First-principles data

According to r²SCAN+rVV10, RbTl5Cl6 (space group C2/m) has a convex hull distance ΔE_hull of 33 meV per atom, a cohesive energy of the solid of 3.06 eV/atom, a density of 5.60 g/cm3 and a ΔHf (incl. SOC) of -1.285 eV/atom.
At the DFT-r2SCAN level, orthorhombic Ag₂AsScSe₄ (space group Imma) shows a convex hull distance ΔE_hull of 62 meV per atom, a cohesive energy of the solid of 3.50 eV/atom and a density of 6.23 g/cm3.
According to DFT-r2SCAN, rhombohedral barium platinum gold nitride Ba₆Pt₂AuN (space group R3) has a convex hull distance ΔE_hull of 78 meV per atom, a cohesive energy of the solid of 3.83 eV/atom, a density of 6.44 g/cm3 and a ΔHf (incl. SOC) of -0.619 eV/atom.
According to r²SCAN+U, Mg2FeSbO6 (space group P21/m) has a convex hull distance ΔE_hull of 87 meV per atom, a density of 5.17 g/cm3 and a ΔHf (incl. SOC) of -2.187 eV/atom.
At the r²SCAN+U+rVV10 level, monoclinic C₂H₉MnNO₇P₂ (space group Cc) shows a convex hull distance ΔE_hull of 96 meV per atom and a density of 2.43 g/cm3.
According to DFT-r2SCAN, orthorhombic cadmium pyroantimonate (space group Imma) has a convex hull distance ΔE_hull of 12 meV per atom, a cohesive energy of the solid of 4.00 eV/atom, a density of 7.04 g/cm3 and a ΔHf (incl. SOC) of -1.527 eV/atom.
At the r²SCAN+rVV10 level, rhombohedral thallium thulium selenide TlTmSe₂ (space group R-3m) (remark: 4f levels left out) shows a convex hull distance ΔE_hull of 0.0 meV per atom, a density of 7.97 g/cm3 and a ΔHf (incl. SOC) of -1.564 eV/atom.
At the r²SCAN+rVV10 level, monoclinic C₁₀H₁₆Cl₂N₄ (space group C2/c) shows a convex hull distance ΔE_hull of 175 meV per atom, a cohesive energy of the solid of 4.46 eV/atom and a density of 1.44 g/cm3.
According to r²SCAN+rVV10, monoclinic potassium neodymium erbium telluride K₂NdErTe₄ (space group P2/m) (remark: 4f levels left out) has a convex hull distance ΔE_hull of 5 meV per atom, a density of 5.25 g/cm3 and a ΔHf (incl. SOC) of -1.637 eV/atom.
At the r²SCAN+rVV10 level, monoclinic sodium silver zirconium telluride NaAgZrTe₃ (space group P2₁/m) shows a convex hull distance ΔE_hull of 0.0 meV per atom, a cohesive energy of the solid of 3.83 eV/atom, a density of 5.98 g/cm3 and a ΔHf (incl. SOC) of -0.856 eV/atom.
According to r²SCAN+rVV10, monoclinic cesium molybdenum sulfide Cs₃MoS₃ (space group C2/m) has a convex hull distance ΔE_hull of 0.0 meV per atom, a cohesive energy of the solid of 3.71 eV/atom and a density of 4.03 g/cm3.
According to DFT-r2SCAN, tetragonal potassium barium osmium oxide KBaOsO₄ (space group I4mm) has a convex hull distance ΔE_hull of 3 meV per atom, a cohesive energy of the solid of 5.13 eV/atom, a density of 6.93 g/cm3 and a ΔHf (incl. SOC) of -1.938 eV/atom.
At the DFT-r2SCAN level, tetragonal scandium titanium tantalum oxide ScTiTaO₆ (space group P4₂nm) shows a convex hull distance ΔE_hull of 28 meV per atom, a cohesive energy of the solid of 7.15 eV/atom, a density of 6.02 g/cm3 and a ΔHf (incl. SOC) of -3.400 eV/atom.
At the r²SCAN+rVV10 level, orthorhombic Br₂Cl₂Pa (space group Cmmm) shows a convex hull distance ΔE_hull of 99 meV per atom, a cohesive energy of the solid of 4.38 eV/atom, a density of 4.70 g/cm3 and a ΔHf (incl. SOC) of -1.905 eV/atom.
According to r²SCAN+rVV10, monoclinic At₂Br₆Po (space group C2/c) has a convex hull distance ΔE_hull of 39 meV per atom, a density of 5.21 g/cm3 and a ΔHf (incl. SOC) of -0.297 eV/atom.
According to r²SCAN+rVV10, monoclinic potassium strontium yttrium bromide KSr₂YBr₈ (space group P2/m) has a convex hull distance ΔE_hull of 61 meV per atom, a cohesive energy of the solid of 3.96 eV/atom and a density of 3.59 g/cm3.
According to DFT-r2SCAN, Rb4TlLa3O8 (space group R-3m) has a convex hull distance ΔE_hull of 37 meV per atom, a cohesive energy of the solid of 4.84 eV/atom, a density of 5.93 g/cm3 and a ΔHf (incl. SOC) of -2.357 eV/atom.
At the r²SCAN+rVV10 level, monoclinic C₁₃H₉NO₂ (space group P2₁) shows a convex hull distance ΔE_hull of 192 meV per atom, a cohesive energy of the solid of 5.42 eV/atom and a density of 1.50 g/cm3.
At the DFT-r2SCAN level, orthorhombic radium silver fluoride Ra₂AgF₆ (space group Cmce) shows a convex hull distance ΔE_hull of 0.0 meV per atom, a cohesive energy of the solid of 4.41 eV/atom, a density of 7.17 g/cm3 and a ΔHf (incl. SOC) of -3.174 eV/atom.
According to r²SCAN+U, monoclinic strontium silver plutonium oxide Sr₂AgPuO₆ (space group C2/m) has a convex hull distance ΔE_hull of 59 meV per atom and a density of 6.88 g/cm3.
According to r²SCAN+U+rVV10, trigonal potassium strontium molybdenum chloride KSrMoCl₆ (space group P-31c) has a convex hull distance ΔE_hull of 42 meV per atom and a density of 2.69 g/cm3.
According to DFT-r2SCAN, rhombohedral scandium tungsten oxide Sc₆WO₁₂ (space group R-3) has a convex hull distance ΔE_hull of 0.0 meV per atom, a cohesive energy of the solid of 7.05 eV/atom, a density of 4.98 g/cm3 and a ΔHf (incl. SOC) of -3.557 eV/atom. Experimentally, Sc6WO12 (R-3) has a formation enthalpy of -6577.2 kJ/mol.
According to r²SCAN+rVV10, Rb2Ca3Br8 (space group C2/m) has a convex hull distance ΔE_hull of 30 meV per atom, a cohesive energy of the solid of 3.76 eV/atom and a density of 3.16 g/cm3.
According to r²SCAN+rVV10, C14H20N2NaO2P (space group Cc) has a convex hull distance ΔE_hull of 213 meV per atom, a cohesive energy of the solid of 4.57 eV/atom and a density of 1.32 g/cm3.
At the DFT-r2SCAN level, orthorhombic potassium lithium hafnium oxide KLiHfO₃ (space group Cmcm) shows a convex hull distance ΔE_hull of 24 meV per atom, a cohesive energy of the solid of 5.73 eV/atom, a density of 5.64 g/cm3 and a ΔHf (incl. SOC) of -2.842 eV/atom.
According to r²SCAN+U+rVV10, monoclinic Br₁₂GeMn₅ (space group C2/m) has a convex hull distance ΔE_hull of 3 meV per atom and a density of 4.41 g/cm3.
According to DFT-r2SCAN, cubic calcium lanthanum oxide CaLa₂O₄ (space group Fd-3m) has a convex hull distance ΔE_hull of 158 meV per atom, a cohesive energy of the solid of 6.44 eV/atom and a density of 4.86 g/cm3.
According to r²SCAN+U+rVV10, rhombohedral potassium indium vanadium iodide K₂InVI₆ (space group R3) has a convex hull distance ΔE_hull of 111 meV per atom, a density of 4.30 g/cm3 and a ΔHf (incl. SOC) of -0.973 eV/atom.
At the r²SCAN+rVV10 level, monoclinic rubidium neodymium yttrium sulfide Rb₂NdYS₄ (space group P2/m) (remark: 4f levels left out) shows a convex hull distance ΔE_hull of 5 meV per atom and a density of 3.94 g/cm3.
At the r²SCAN+rVV10 level, triclinic cadmium aluminum iodide CdAlI₄ (space group P-1) shows a convex hull distance ΔE_hull of 11 meV per atom, a cohesive energy of the solid of 2.49 eV/atom, a density of 4.61 g/cm3 and a ΔHf (incl. SOC) of -0.661 eV/atom.
According to DFT-r2SCAN, monoclinic lithium mercury sulfide Li₂HgS₂ (space group C2/m) has a convex hull distance ΔE_hull of 41 meV per atom, a cohesive energy of the solid of 2.87 eV/atom, a density of 4.08 g/cm3 and a ΔHf (incl. SOC) of -0.969 eV/atom.
At the r²SCAN+rVV10 level, monoclinic indium tin iodide In₂SnI₈ (space group C2/m) shows a convex hull distance ΔE_hull of 28 meV per atom, a cohesive energy of the solid of 2.41 eV/atom, a density of 4.74 g/cm3 and a ΔHf (incl. SOC) of -0.548 eV/atom.